{"compound": "C₁₃H₁₃ClN₄O", "space_group": "P-1", "method": "r2SCAN+rVV10", "elastic constant (C45) [GPa]": -0.4, "elastic constant (C46) [GPa]": -0.3, "elastic constant (C56) [GPa]": -2.7}
{"compound": "C₈H₈EuNO₉", "space_group": "P-1", "method": "r2SCAN+rVV10", "elastic constant (C24) [GPa]": -6.2, "elastic constant (C25) [GPa]": -0.6, "elastic constant (C26) [GPa]": -9.5, "elastic constant (C34) [GPa]": 5.7, "elastic constant (C35) [GPa]": 5.3, "elastic constant (C36) [GPa]": 12.2}
{"compound": "ZnTiSiO5", "space_group": "Cc", "method": "DFT (r2SCAN)", "elastic constant (C46) [GPa]": -1.7}
{"compound": "Rh1 W1", "space_group": "Pmma", "method": "DFT (r2SCAN)", "elastic constant (C11) [GPa]": 579, "elastic constant (C12) [GPa]": 181, "elastic constant (C13) [GPa]": 213, "elastic constant (C22) [GPa]": 597, "elastic constant (C23) [GPa]": 166, "elastic constant (C33) [GPa]": 530}
{"compound": "Mg1 Mo1 Rh6", "space_group": "P4/mmm", "method": "DFT (r2SCAN)", "elastic constant (C11) [GPa]": 429, "elastic constant (C12) [GPa]": 88.5, "elastic constant (C13) [GPa]": 182, "elastic constant (C33) [GPa]": 376, "elastic constant (C44) [GPa]": 182, "elastic constant (C66) [GPa]": 83.2}
{"compound": "rubidium dysprosium sulfate", "space_group": "Pnna", "method": "DFT (r2SCAN)", "elastic constant (C44) [GPa]": 15.3, "elastic constant (C55) [GPa]": 44.6, "elastic constant (C66) [GPa]": 12.7}
{"compound": "MnFeTe2", "space_group": "P-4m2", "method": "r2SCAN+rVV10", "elastic constant (C11) [GPa]": 48.5, "elastic constant (C12) [GPa]": 6.0, "elastic constant (C13) [GPa]": 11.3, "elastic constant (C33) [GPa]": 26.9, "elastic constant (C44) [GPa]": 10.4, "elastic constant (C66) [GPa]": 15.2}
{"compound": "Sb6O7(SO4)2", "space_group": "Ccc2", "method": "DFT (r2SCAN)", "elastic constant (C44) [GPa]": 29.0, "elastic constant (C55) [GPa]": 22.8, "elastic constant (C66) [GPa]": 33.8}
{"compound": "Cu2 K1 Nb1 S4", "space_group": "Ama2", "method": "DFT (r2SCAN)", "elastic constant (C11) [GPa]": 41.7, "elastic constant (C12) [GPa]": 12.8, "elastic constant (C13) [GPa]": 10.0, "elastic constant (C22) [GPa]": 33.3, "elastic constant (C23) [GPa]": 11.0, "elastic constant (C33) [GPa]": 91.5}
{"compound": "S4 Sr1 Tl1 V1", "space_group": "P2₁/m", "method": "r2SCAN+rVV10", "elastic constant (C11) [GPa]": 39.9, "elastic constant (C12) [GPa]": 14.9, "elastic constant (C13) [GPa]": 21.8, "elastic constant (C22) [GPa]": 49.6, "elastic constant (C23) [GPa]": 15.1, "elastic constant (C33) [GPa]": 42.4}
{"compound": "potassium cobalt formate", "space_group": "C2/c", "method": "r2SCAN+U", "elastic constant (C46) [GPa]": 2.7}
{"compound": "Mn1 Pt4", "space_group": "C2/m", "method": "DFT (r2SCAN)", "elastic constant (C46) [GPa]": 3.9}